Calculated properties

Task: estimate the HSE06 result for RuIr2 (space group Cmcm) (on the lattice of RuCu2).
Answer: computed energy gap 0.00 eV